DFT results

compound, space group, theory, volume per atom [Å^3/atom]
PtPr₂S₅, Pbam, r2SCAN, 21.3